Calculated properties

formula, case, theory, Sb Mössbauer quadrupole coupling constant e²qQ [mm/s], electric field gradient Vzz at Sb [×10²¹ V/m²]
marcasite-type manganese diantimonide, 121Sb Mössbauer spectrum, r2SCAN meta-GGA, -7.17, 16.4